AgAl₃ (Cmmm, No. 65) by GGA-PBEsol => frequency of the lowest Γ-point optical mode (negative values denote imaginary frequencies) 91.11 cm⁻¹, linear CTE α_avg (300 K) 20.04 ppm/K, mean Gruneisen parameter ⟨γ⟩ (300 K) 2.337, isobaric heat capacity Cp at room temperature 97.80 J/(mol K), 298.15 K entropy 130.76 J/(mol K)
TaIrCu2 (P4/mmm) by PET-OMAD-S (machine-learned potential) => frequency of the lowest Γ-point optical mode (negative values denote imaginary frequencies) 110.4 cm⁻¹, linear CTE α_avg (300 K) 17.16 ppm/K, mean Gruneisen parameter ⟨γ⟩ (300 K) 4.002, isobaric heat capacity Cp at room temperature 101.60 J/(mol K), 298.15 K entropy 145.96 J/(mol K)
chalcopyrite LiInTe2 (I-42d) by PET-OMAD-S (machine-learned potential) => frequency of the lowest Γ-point optical mode (negative values denote imaginary frequencies) 43.35 cm⁻¹, linear CTE α_avg (300 K) 13.03 ppm/K, mean Gruneisen parameter ⟨γ⟩ (300 K) 0.860, isobaric heat capacity Cp at room temperature 94.64 J/(mol K), 298.15 K entropy 163.16 J/(mol K)
IrCuAl₂ (P4/mmm, No. 123) by PET-OMAD-S (machine-learned potential) => frequency of the lowest Γ-point optical mode (negative values denote imaginary frequencies) 122.4 cm⁻¹, linear CTE α_avg (300 K) 12.79 ppm/K, mean Gruneisen parameter ⟨γ⟩ (300 K) 2.267, isobaric heat capacity Cp at room temperature 92.76 J/(mol K), 298.15 K entropy 116.68 J/(mol K)
In2AlN3 (P-3m1) by PET-OMAD-S (machine-learned potential) => frequency of the lowest Γ-point optical mode (negative values denote imaginary frequencies) 114.0 cm⁻¹, linear CTE α_avg (300 K) 12.35 ppm/K, linear thermal expansivity normal to the c-axis at room temperature 13.96 ppm/K, linear thermal expansion coefficient parallel to the c axis at room temperature 9.116 ppm/K, mean Gruneisen parameter ⟨γ⟩ (300 K) 2.316, isobaric heat capacity Cp at room temperature 124.20 J/(mol K)
NiCu₂Ag (P4/mmm, No. 123) by GGA-PBEsol => frequency of the lowest Γ-point optical mode (negative values denote imaginary frequencies) 133.2 cm⁻¹, linear CTE α_avg (300 K) 13.99 ppm/K, mean Gruneisen parameter ⟨γ⟩ (300 K) 2.146, isobaric heat capacity Cp at room temperature 98.44 J/(mol K), 298.15 K entropy 134.20 J/(mol K)
ZrCoBi (F-43m) by GGA-PBEsol => frequency of the lowest Γ-point optical mode (negative values denote imaginary frequencies) 178.7 cm⁻¹, linear CTE α_avg (300 K) 8.462 ppm/K, mean Gruneisen parameter ⟨γ⟩ (300 K) 1.677, isobaric heat capacity Cp at room temperature 71.55 J/(mol K), 298.15 K entropy 100.11 J/(mol K)
Ga₃N₂As (I-4m2, No. 119) by GGA-PBEsol => frequency of the lowest Γ-point optical mode (negative values denote imaginary frequencies) 86.71 cm⁻¹, linear CTE α_avg (300 K) 5.143 ppm/K, mean Gruneisen parameter ⟨γ⟩ (300 K) 0.829, isobaric heat capacity Cp at room temperature 123.96 J/(mol K), 298.15 K entropy 143.10 J/(mol K)
CuAu-ordered Ga₀.₅Al₀.₅N by PET-OMAD-S (machine-learned potential) => frequency of the lowest Γ-point optical mode (negative values denote imaginary frequencies) 245.2 cm⁻¹, linear CTE α_avg (300 K) 3.544 ppm/K, mean Gruneisen parameter ⟨γ⟩ (300 K) 0.789, isobaric heat capacity Cp at room temperature 33.46 J/(mol K), 298.15 K entropy 27.48 J/(mol K)
HfPd₂Li (Fm-3m, No. 225) by PET-OMAD-S (machine-learned potential) => frequency of the lowest Γ-point optical mode (negative values denote imaginary frequencies) 122.3 cm⁻¹, linear CTE α_avg (300 K) 11.33 ppm/K, mean Gruneisen parameter ⟨γ⟩ (300 K) 1.747, isobaric heat capacity Cp at room temperature 93.84 J/(mol K), 298.15 K entropy 145.84 J/(mol K)
SrAlSiH (P3m1, No. 156) by GGA-PBEsol => frequency of the lowest Γ-point optical mode (negative values denote imaginary frequencies) 159.2 cm⁻¹, linear CTE α_avg (300 K) 13.05 ppm/K, linear thermal expansivity normal to the c-axis at room temperature 7.086 ppm/K, linear thermal expansion coefficient parallel to the c axis at room temperature 24.98 ppm/K, mean Gruneisen parameter ⟨γ⟩ (300 K) 1.154, isobaric heat capacity Cp at room temperature 73.96 J/(mol K)
LaIr2Si2 (I4/mmm) by GGA-PBEsol => frequency of the lowest Γ-point optical mode (negative values denote imaginary frequencies) 115.5 cm⁻¹, linear CTE α_avg (300 K) 7.079 ppm/K, mean Gruneisen parameter ⟨γ⟩ (300 K) 1.577, isobaric heat capacity Cp at room temperature 114.60 J/(mol K), 298.15 K entropy 148.75 J/(mol K)